{"compound": "Al2Cu2PtRu", "space_group": "Fmm2", "method": "GGA-PBEsol", "unit-cell volume (24 atoms) [Å³]": 330.4}
{"compound": "Ta4FeCoO12", "space_group": "Cmmm", "method": "r2SCAN+U", "unit-cell volume (36 atoms) [Å³]": 416.2}
{"compound": "CuTa5", "space_group": "C2/m", "method": "r²SCAN", "unit-cell volume (12 atoms) [Å³]": 205.3}
{"compound": "W2S3Te", "space_group": "Cm", "method": "rVV10", "unit-cell volume [Å³]": 248.3, "number of formula units Z": 2}